rhombohedral Zn2HfSiO6 (R3) by r2SCAN => formation energy per atom -2.6 eV per atom
hexagonal Li8SiO6 (P63cm), at 600 K by r2SCAN => median free path of the heat carriers 12 nm, median group velocity v_g of the heat carriers 5.1 km/s, median phonon lifetime (heat-carrying modes) 2.3 ps
Sr2CuO2Cl2 (I4/mmm) by r2SCAN => energy separation to the next valence band of the same spin 0.87 eV
orthorhombic RuIr (Pmma) by PBEsol => DOS within ~0.2 eV of E_F 0.892 states/eV per atom, average electron speed at the Fermi level 5.143 10⁵ m/s, direction-averaged ω_p 8.222 eV, (ρλ)_avg over directions 4.915 10⁻¹⁶ Ω m²
amorphous Si50K29P21 oxide by r2SCAN+rVV10 (remark: a learned potential made the glass; this method failed its lab check; its conductivities tend to be low) => harmonic (Allen-Feldman) thermal conductivity at 100 K 0.330 W/(m K), harmonic (Allen-Feldman) thermal conductivity at 150 K 0.421 W/(m K), harmonic (Allen-Feldman) thermal conductivity at 200 K 0.483 W/(m K), harmonic (Allen-Feldman) thermal conductivity at 250 K 0.529 W/(m K), harmonic (Allen-Feldman) thermal conductivity at 400 K 0.615 W/(m K), harmonic (Allen-Feldman) thermal conductivity at 500 K 0.648 W/(m K)
rhombohedral Cu3Ag (R-3m) by r2SCAN => real dielectric function ε_1(633 nm) -12, imaginary part of the relative permittivity at 633 nm 6.6
monoclinic Zr3Te4 (C2/m) by r2SCAN+rVV10 => bulk modulus B 65 GPa
hexagonal La5Sn3O (P63/mcm) by r2SCAN+rVV10 => D_calc 6.82 g/cm3, formation energy ΔE_cp relative to the most competing phases 32 meV per atom, energy of cohesion 5.24 eV per atom, density of states at the Fermi level 0.47 per eV per atom
hexagonal CeNiAs (P-6m2) by r2SCAN => Ni-site V_zz 6.47 ×10²¹ V/m², quadrupole asymmetry parameter for nickel 0.00, magnitude of the Ni quadrupole coupling constant 25.3 MHz, highest pure quadrupole resonance frequency of nickel 12.7 MHz, As-site V_zz -3.69 ×10²¹ V/m², quadrupole asymmetry parameter for arsenic 0.00
rhombohedral Mg2RhBiO6 (R3), neutral interstitial Bi (Bi_i), 40-atom cell, from the pure elements by PBEsol => formation enthalpy 1.4 eV
O'3-NaNiO2 (C2/m), at 300 K by r2SCAN+U => 50% thermal conductivity accumulation frequency 147 cm⁻¹, 90% thermal conductivity accumulation frequency 308 cm⁻¹
hexagonal ZrRu3B2 (P6/mmm) by r2SCAN => unscreened Drude plasma frequency ħω_p 5.05 eV, minimum unscreened ħω_p over polarizations 4.08 eV, first (lowest) plasmon energy 9.92 eV, solar absorptivity of the opaque material 42 %, luminous transmittance T_lum for a 10 nm thin film 21 %, energy width ΔE of the hyperbolic window 0.00 eV
ScPt5Si (P4/mmm) by r2SCAN => maximum phonon energy 46 meV
rhombohedral Mg2SeS (R-3m) by HSE06 => theoretical smallest direct band-gap energy E_g,dir 3.74 eV, theoretical band-gap energy (incl. SOC) 2.77 eV
orthorhombic Ta3Pd2Pt2 (Cmmm) by r2SCAN => Ta 5d electron count per atom (filled states) 3.9, occupied Ta 5d band center relative to the Fermi level -2.60 eV, Pd 4d electron count per atom (filled states) 9.2, occupied Pd 4d band center relative to the Fermi level -3.61 eV, Pt 5d electron count per atom (filled states) 8.8, occupied Pt 5d band center relative to the Fermi level -4.20 eV
(10-1)-oriented triclinic Ba3P4O13 surface (P-1), top layer Ba, then Ba and O, from the bulk band edges by HSE06 => surface electron affinity χ -0.7 eV
orthorhombic GaAlO3 (Pna21) by r2SCAN (remark: signs depend on the cell's orientation) => second-order nonlinear coefficient d33 -0.67 pm/V, second-order nonlinear coefficient d32 0.31 pm/V, second-order nonlinear coefficient d31 -0.09 pm/V
trigonal KLiPbCl6 (P312) by r2SCAN+rVV10 => quadrupole asymmetry parameter for lead 0.00, Cl-site V_zz 18.4 ×10²¹ V/m², quadrupole asymmetry parameter for chlorine 0.18, magnitude of the Cl quadrupole coupling constant 36.4 MHz, highest pure quadrupole resonance frequency of chlorine 18.3 MHz
Sc3RhCu2 (P-3m1) by r2SCAN => G 42.3 GPa, elastic modulus 113 GPa, transverse contraction ratio 0.33, D_calc 6.00 g/cm3, inverse volume compressibility 111 GPa, universal anisotropy 0.15
monoclinic Sr2CoF6 (P21/c) by r2SCAN+U => avg. Bader vol. (Sr) 16.3 Å³, avg. Bader vol. (Co) 8.7 Å³, avg. Bader vol. (F) 15.1 Å³
amorphous Co84Ta16 by r2SCAN (remark: a learned potential made the glass) => material density 10.889 g/cm3, energy of formation ΔE_f 0.065 eV per atom
cubic Mg3ZnTe4 (P-43m), Sb at the Te position (Sb_Te) by the study of a defect in HSE06 (with r2SCAN+rVV10's lattice and size correction) => E_C − E_D (HSE06) 2.41 eV, HSE06 defect acceptor level above the VBM 0.97 eV, distance of the deepest charge transition level from the closer band edge, calculated with HSE06 0.97 eV
SnB2TiO6 (R-3), +1.6% biaxial strain in the (11-20) plane by r2SCAN => softest optical mode frequency at q = 0 (negative if unstable) -107.5 cm⁻¹, relative permittivity ε_r (electronic contribution, averaged over directions) 5.210, long-wavelength index of refraction (isotropic average) 2.283
Na2CO3 (P63/mmc) by r2SCAN => mean atoms-in-molecules (AIM) charge on Na 0.90 e, mean atoms-in-molecules (AIM) charge on C 2.33 e, mean atoms-in-molecules (AIM) charge on O -1.38 e
PbSbTe (P3m1) by HSE06, intrinsic part, bands filled at 300 K => intrinsic spin Hall conductivity calculated with HSE06 16 ħ/e S/cm, SHC for spin along the spin-current direction (HSE06) 29 ħ/e S/cm
(110)-oriented monoclinic La8PtAu2 surface (C2/m), 15.0 Å film by r2SCAN+D3(BJ) => work function Φ 2.7 eV
LaH2 on CdTe(110) by r2SCAN => interface energy E_int -0.73 J m-2
hexagonal perovskite RbNiCl3, at 300 K by r2SCAN+U => a-axis phonon thermal conductivity κ_ph 0.43 W/(m K), lattice thermal conductivity along [010] 0.43 W/(m K), c-axis lattice thermal conductivity 3.2 W/(m K)
cubic CuTa4Te4Se4 (F-43m) by r2SCAN => ε_2 at 0.5 eV excluding the intraband (Drude) term 11, ε_2 at 0.75 eV excluding the intraband (Drude) term 22, ε_2 at 1 eV excluding the intraband (Drude) term 23, ε_2 at 1.25 eV excluding the intraband (Drude) term 12, ε_2 at 1.5 eV excluding the intraband (Drude) term 2.6, ε_2 at 2 eV excluding the intraband (Drude) term 6.7
(110)-oriented tetragonal MgSc2Co surface (P4/mmm), 8.8 Å film by WC (remark: doubtful: it includes the strain energy of another functional's geometry) => surface formation energy 1.3 J m-2
tetragonal MgGa3 (I4/mmm) by r2SCAN => worst-axis ρ_0λ 7.79 ×10⁻¹⁶ Ω m²
ScPt(110) grown on BeSe(110) by r2SCAN+rVV10 (remark: this method failed a lab check: work of separation) => ideal work of separation (W_sep) 0.915 J m-2